Calculated properties

When CaAuGe (space group Pnma) is calculated with r2SCAN meta-GGA, the G is 41.9 GPa, the E is 106 GPa, the ν is 0.26, the ρ<sub>calc</sub> is 8.16 g/cc, the bulk modulus −V(∂P/∂V) is 72.1 GPa and the universal anisotropic index is 0.30.

When Si(CN)F3 (space group R3m) is calculated with r2SCAN+D4, the G is 12 GPa and the E is 30 GPa.

We ran r2SCAN meta-GGA on BaCuZn2 (space group R3m) and found that its G is 14.0 GPa, its E is 38.1 GPa, its ν is 0.37, its ρ<sub>calc</sub> is 5.87 g/cc, its bulk modulus −V(∂P/∂V) is 46.6 GPa and its universal anisotropic index is 12.

When V<sub>2</sub>CrPt<sub>9</sub> (space group P4/mmm) is calculated with r2SCAN meta-GGA, the G is 110 GPa, the E is 288 GPa, the ν is 0.31, the ρ<sub>calc</sub> is 17.9 g/cc, the bulk modulus −V(∂P/∂V) is 250 GPa and the universal anisotropic index is 0.24.

We ran r2SCAN meta-GGA on Bi2ZnB2O7 (space group Pba2) and found that its G is 49.1 GPa, its E is 127 GPa, its ν is 0.29, its ρ<sub>calc</sub> is 7.01 g/cc, its bulk modulus −V(∂P/∂V) is 102 GPa and its universal anisotropic index is 0.29. When Bi2ZnB2O7 (Pba2) is measured, the density is 7.036 g/cm³ (orthorhombic, single crystal).

When spinel magnesium scandium sulfide is calculated with r2SCAN meta-GGA, the G is 29.3 GPa, the E is 77.7 GPa, the ν is 0.33, the ρ<sub>calc</sub> is 2.66 g/cc, the bulk modulus −V(∂P/∂V) is 75.6 GPa and the universal anisotropic index is 0.71.

When Sr<sub>3</sub>BiAs (space group Pmmn) is calculated with r2SCAN+rVV10, the G is 21.5 GPa, the E is 53.5 GPa, the ν is 0.24, the ρ<sub>calc</sub> is 5.06 g/cc, the bulk modulus −V(∂P/∂V) is 34.3 GPa and the universal anisotropic index is 0.31.

We ran r2SCAN meta-GGA on CrRh2Zn (space group P4/mmm) and found that its G is 81.2 GPa, its E is 215 GPa, its ν is 0.32, its ρ<sub>calc</sub> is 9.98 g/cc, its bulk modulus −V(∂P/∂V) is 200 GPa and its universal anisotropic index is 1.8.